First-principles data

Compound	Symmetry	Method	Volume of the conventional unit cell (Z = 4) [Å³]
Na2HgCl4	Imma	r²SCAN	711.5